DFT results

We ran DFT-HSE06 on TaZr2 (space group Cmmm) (on the lattice of TaNb2) and found that its density of states N(E) averaged over approximately EF ± 0.2 eV is 1.268 states/eV per atom.
When the (110) facet of MgLa2Y (space group P4mm) (5.2 Å film) is calculated with DFT-HSE06, the density of states N(E) averaged over approximately EF ± 0.2 eV is 1.185 states/eV per atom.
We ran DFT-PBEsol on PdCu3 (space group Cmcm) (on the lattice of PdZn3) and found that its density of states N(E) averaged over approximately EF ± 0.2 eV is 0.366 states/eV per atom.
We ran optB88-vdW on Au5Sn (space group R32) (+3% biaxial strain in the (0001) plane, other dimensions held) (remark: doubtful: the k-mesh, or the interpolation on it, may be too coarse) and found that its density of states N(E) averaged over approximately EF ± 0.2 eV is 0.324 states/eV per atom.
When Hf2TaV3C4 (space group P-3m1) is calculated with DFT-HSE06, the density of states N(E) averaged over approximately EF ± 0.2 eV is 0.286 states/eV per atom, the degree of spin polarisation around EF is 18.71 % and the largest single-site spin moment (m_max) is 1.312 μB.
When FePd (space group Pmma) is calculated with DFT-r2SCAN, the density of states N(E) averaged over approximately EF ± 0.2 eV is 0.892 states/eV per atom, the Fermi-surface average of vF is 3.312 10⁵ m/s, the degree of spin polarisation around EF is -71.57 % and the largest single-site spin moment (m_max) is 3.146 μB. As measured, FePd (CuAuI type, P4/mmm) has an ordered moment of 2.85 μB (for Fe).
When MgSr2Al7 (space group P-4m2) is calculated with DFT (LDA) (remark: doubtful), the density of states N(E) averaged over approximately EF ± 0.2 eV is 0.258 states/eV per atom.
When Pt8Sn (space group I4/mmm) (+1.6% biaxial strain in the (110) plane) is calculated with DFT-PBEsol, the density of states N(E) averaged over approximately EF ± 0.2 eV is 1.009 states/eV per atom, the E(ε) − E(0) is 4.971 meV per atom and the ⟨σ∥⟩ (tension positive) is 2.909 GPa.
We ran TM on Y3Ge7 (space group Cmmm) and found that its density of states N(E) averaged over approximately EF ± 0.2 eV is 0.383 states/eV per atom.
When the (11-20) facet of Ag3Al (space group R-3m) (5.8 Å film) is calculated with DFT-PBEsol (remark: doubtful), the density of states N(E) averaged over approximately EF ± 0.2 eV is 0.402 states/eV per atom.
We ran DFT-PBEsol on WPt4Cu3 (space group I4/mmm) and found that its density of states N(E) averaged over approximately EF ± 0.2 eV is 0.529 states/eV per atom.
We ran LDA+SOC on SbInPAs (space group R3m) (at 2 GPa) and found that its density of states N(E) averaged over approximately EF ± 0.2 eV is 0.215 states/eV per atom and its Fermi-surface average of vF is 4.999 10⁵ m/s.